## AlGa3B4N4P4 [P-6m2]
PET-OMat-S+D3(BJ) (machine-learned potential) results
unit cell volume: 231.4 Å³
number of formula units Z: 1

## fluorite-type SrCl2 [Fm-3m]
rev-vdW-DF2 results
unit cell volume (Z = 4): 337.0 Å³

## YZrGe [P4/nmm]
PET-OMAD-S (machine-learned potential) results
unit cell volume (Z = 2): 133.8 Å³

## U3O8 [Cmmm]
r2SCAN results
unit cell volume (Z = 2): 335.6 Å³

## C16Cl8N2 [P-1, triclinic]
rVV10 results
unit cell volume (Z = 1): 406.1 Å³
volume per atom: 15.62 Å³

## AlAuPt2 [P4/mmm, tetragonal]
HSE12 results
unit cell volume: 60.74 Å³
number of atoms in the cell: 4

## CaMg5Bi3 [Amm2]
r2SCAN results
unit cell volume: 486.9 Å³
number of formula units Z: 2
volume per atom: 27.05 Å³

## ZnYAsO [R-3m, rhombohedral]
r2SCAN results
unit cell volume (hexagonal axes, Z = 6): 417.4 Å³
volume per atom: 17.39 Å³

## W5Ti2 [R-3m, rhombohedral]
PET-MAD-S 1.6 (machine-learned potential) results
unit cell volume (hexagonal axes): 335.3 Å³
number of formula units Z: 3

## Al2Cd [Immm, orthorhombic]
MACE-MPA-0 (machine-learned potential) results
remark: doubtful: it relaxed to a cell whose proportions differ from the given one's by over 8%
unit cell volume: 115.3 Å³
number of atoms in the cell: 6

## Ni3VScN5 [Amm2, orthorhombic]
PBEsol results
unit cell volume: 273.9 Å³
number of formula units Z: 2

## 1T-platinum disulfide
PET-OMat-S+D3(BJ) (machine-learned potential) results
remark: doubtful: it relaxed to a cell whose proportions differ from the given one's by over 8%
unit cell volume: 51.74 Å³
number of atoms in the cell: 3

## Pt3PdLa2P4 [P-4m2, tetragonal]
r2SCAN results
unit cell volume: 180.3 Å³
number of formula units Z: 1

## Au2Al [P-62m]
PET-OMAD-S (machine-learned potential) results
remark: doubtful: it relaxed to a cell whose proportions differ from the given one's by over 8%
unit cell volume: 146.0 Å³
number of atoms in the cell: 9

## SrIrGe2 [R-3m]
BEEF-vdW results
unit cell volume (hexagonal axes, Z = 3): 262.1 Å³
volume per atom: 21.84 Å³

## Cd3HgSe2Te2 [P3m1]
PBEsol results
unit cell volume: 249.4 Å³
number of atoms in the cell: 8

## Na7EuBe8SiO4(AsO4)7 [P1]
r2SCAN results
unit cell volume (56 atoms): 681.5 Å³

## ZnSO4·7H2O [P212121]
r2SCAN+D4 results
unit cell volume: 933.1 Å³
number of formula units Z: 4

## CdLiN [R3m, rhombohedral]
PBEsol results
unit cell volume (hexagonal axes): 255.1 Å³
number of atoms in the cell: 18

## AlBCSe [P3m1, trigonal]
LDA results
unit cell volume: 47.78 Å³
number of atoms in the cell: 4

## YRu [P63/mmc]
r2SCAN+D3(BJ)-ATM results
unit cell volume: 91.11 Å³
number of atoms in the cell: 4

## tetragonal barium peroxide
PBE0 results
unit cell volume: 99.18 Å³
number of formula units Z: 2
volume per atom: 16.53 Å³

## TiCu2Rb2Se4 [P42/nnm, tetragonal]
r2SCAN+rVV10 results
unit cell volume: 452.5 Å³
number of formula units Z: 2

## IrAlCo4Ti2 [P4/mmm, tetragonal]
r2SCAN results
unit cell volume (8 atoms): 96.93 Å³

## B1 niobium carbide
SevenNet-l3i5 (machine-learned potential) results
unit cell volume: 91.46 Å³
number of formula units Z: 4

## Ag2Na [Fd-3m, cubic]
r2SCAN results
unit cell volume: 496.3 Å³
number of atoms in the cell: 24
volume per atom: 20.68 Å³

## In2PSb [P-4m2, tetragonal]
LDA results
unit cell volume: 114.9 Å³
number of atoms in the cell: 4

## Ca2Ir2In [Immm]
PBEsol results
unit cell volume (10 atoms): 215.4 Å³

## NbEuN2 [Fd-3m, cubic]
r2SCAN results
unit cell volume (Z = 16): 819.8 Å³
volume per atom: 12.81 Å³

## AlNbO4 (aluminum niobate) [Pnc2, orthorhombic]
SevenNet-0 (machine-learned potential) results
unit cell volume: 126.0 Å³
number of formula units Z: 2
volume per atom: 10.50 Å³

## Ta3SiB4 [Pmmm, orthorhombic]
PBE results
unit cell volume: 85.84 Å³
number of atoms in the cell: 8

## In2AsP [P1, triclinic]
r2SCAN results
unit cell volume: 216.6 Å³
number of atoms in the cell: 8